DFT results

Within r2SCAN+U, FeMgCa$_{3}$NaSi$_{4}$O$_{14}$ [P1] is found to have a distance to the convex hull of 31 meV atom⁻¹ and a crystal density of 3.02 g/cc.
NiPdCo [Imm2] (biaxial ε$_{∥}$ = +0.8%, (001) plane) was studied in DFT (PBEsol), where its DOS near E$_{F}$ (about ±0.2 eV) equals 0.948 states/eV per atom, its average Fermi velocity equals 3.132 10⁵ m/s, its spin polarisation in the vicinity of the Fermi level equals -69.55 %, its largest local magnetic moment (spin contribution) equals 1.863 Bohr magnetons, its MAE per atom (> 0 for easy axis) equals 0.009 meV atom⁻¹ and its MCA energy density (+ easy axis, − easy plane) equals 0.118 MJ/m³.
Pt$_{2}$RbSe$_{3}$ [R$\bar{3}$m] was studied in DFT (r2SCAN), where its lattice thermal conductivity along the most conductive direction at 300 K (BTE, r2SCAN) equals 3.24 W/(m K).
VTiCP [P6$_{3}$mc] was studied in DFT (r2SCAN), where its volume per atom equals 11.7 Å³ per atom.
C$_{16}$H$_{11}$F$_{3}$N$_{2}$O$_{3}$ [P$\bar{1}$] was studied in r2SCAN+rVV10, where its distance to the convex hull equals 363 meV atom⁻¹, its cohesive energy (E$_{coh}$) equals 5.14 eV per atom and its crystal density equals 1.64 g/cc.
Within HSE12s, a (11$\bar{2}$0)-oriented Ru$_{4}$WTi$_{3}$ surface [R$\bar{3}$m] (8.6 Å thick layer) (remark: doubtful) is found to have a DOS near E$_{F}$ (about ±0.2 eV) of 0.486 states/eV per atom.
Within HSE06 with spin–orbit coupling, holes in cesium magnesium fluoride (CsMgF$_{3}$) [Pm$\bar{3}$m] is found to have a Seebeck coefficient at 300 K and a carrier concentration of 1e+18 cm⁻³ of 711 μV/K, a Seebeck coefficient at 300 K and a carrier concentration of 1e+19 cm⁻³ of 513 μV/K, a Seebeck coefficient at 300 K and a carrier concentration of 1e+20 cm⁻³ of 318 μV/K and a Seebeck coefficient at 300 K and a carrier concentration of 1e+21 cm⁻³ of 146 μV/K.
Within DFT (r2SCAN), SnZnBa [P6$_{3}$/mmc] is found to have an a-axis plasma energy of 1.8 eV and a plasma frequency ω$_{p}$ along c of 0.90 eV.
Within r2SCAN+rVV10, Y$_{3}$LaTl$_{4}$Te$_{8}$ [R$\bar{3}$m] is found to have an average volume of thallium atoms by Bader partitioning of 32.2 Å³, an average volume of lanthanum atoms by Bader partitioning of 23.2 Å³, an average volume of yttrium atoms by Bader partitioning of 16.8 Å³ and an average volume of tellurium atoms by Bader partitioning of 44.6 Å³.
Within r2SCAN shifted to the HSE06 gap, VCdBiO$_{5}$ [Pna2$_{1}$] is found to have a refractive index n$_{a}$ at 589 nm of 2.25, a refractive index along the b axis at 589 nm of 2.24 and a refractive index at 589 nm for light polarized along c of 2.23.
Ba$_{4}$SiAs$_{4}$ [P$\bar{4}$3n] was studied in r2SCAN+rVV10, where its B/G equals 1.88, its longitudinal wave velocity equals 3.81 km/s, its shear-wave speed c$_{s}$ equals 2.12 km/s, its average sound velocity equals 2.36 km/s, its Θ$_{D}$ equals 220 K and its minimal lattice thermal conductivity (k$_{min}$) equals 0.44 W/(m K).
Within DFT (r2SCAN), Sc$_{3}$Ge$_{2}$ [Pmma] is found to have a volume per atom of 20.1 Å³ per atom.
SnMgTl$_{2}$O$_{6}$ [R3] was studied in DFT (r2SCAN), where its CBM effective mass equals 0.22 m_e.
Al$_{4}$MnLa [Cmcm] was studied in DFT (r2SCAN), where its plasma energy ħω_p equals 3.13 eV, its √⟨v_F²⟩ equals 3.92 ×10⁵ m/s, its ρ·λ equals 21.2 ×10⁻¹⁶ Ω m², its lowest free-carrier plasma energy equals 2.07 eV, its plasma frequency along the direction where it is highest equals 4.14 eV and its ρλ along the most favorable axis equals 12.6 ×10⁻¹⁶ Ω m².
Within r2SCAN shifted to the HSE06 gap, Nb$_{2}$CaN$_{4}$ [Cmcm] is found to have a static refractive index n(0) of 3.30, an electronic contribution to the dielectric constant of 10.9, a 589 nm refractive index of 4.00, a birefringence in the long-wavelength limit of 0.489, a refractive-index anisotropy at 589 nm of 1.285 and a direct absorption edge (α = 1 μm⁻¹) of 1.64 eV.
arsenic pentasulfide (As$_{2}$S$_{5}$) [C2/c] was studied in r2SCAN with spin–orbit coupling, where its intrinsic carrier concentration at 900 K equals 3e+16 cm^-3.